Ca6GaAu7 in P1, far pair by DFT-PBEsol (remark: doubtful: the cells may differ in a second way, such as a distortion that only some of them made, so their differences needn't come from the stated change) → interaction energy of the pair (negative for attraction) -0.214 eV
In8MgSe7 in Cm, close pair by MACE-MPA-0 (machine-learned potential) (remark: doubtful: it includes the strain energy of another functional's geometry) → interaction energy of the pair (negative for attraction) -0.713 eV